Computed values

DFT-r2SCAN gives tetragonal MgTb2Ge2 (P4/mbm) a colour CIELAB (L*) of 75, a colour CIELAB (a*) of -1, a colour CIELAB (b*) of 1 and a colour CIELAB (C*) of 2.

DFT-HSE06 gives triclinic C24H32CuN8O4S2 (P-1) a theoretical least direct gap of 3.70 eV.